Calculated properties

compound, space group, theory, real part of the dielectric constant at a wavelength of 633 nm, absorptive part ε_2 of the complex permittivity for 633 nm light
Ga12CoSc4, Im-3m, r²SCAN, -0.42, 25
AgCuLaSi2, I-4m2, r²SCAN, 5.0, 15
Ga4Ag2YCa, Amm2, r²SCAN, -3.0, 20
PtZr2Ge2, P4/mbm, r²SCAN, 5.8, 18
Ru4Al13, C2/m, r²SCAN, 11, 11
HgPa3, P4/mmm, r²SCAN, -11, 33
Ni2CoW, I-4m2, r²SCAN, 16, 36
Ti3Ru4Sn, Pmmm, r²SCAN, 23, 33
Al3PdSr2, R-3m, r²SCAN, -9.6, 14
Pt2PdLa3, R-3c, r²SCAN, -3.2, 11
Zn3MgBa4, P4/mmm, r²SCAN, -1.4, 14
Ga3RhMg2, P63/mmc, r²SCAN, -1.1, 29
In5PtIr4, P4/mmm, r²SCAN, -1.2, 13
Y2PtAu3, Pmm2, r²SCAN, -5.2, 9.5
Al2Sc, Cmmm, r²SCAN, -5.7, 23
Hg2Na3, P42/mnm, r²SCAN, -10, 3.6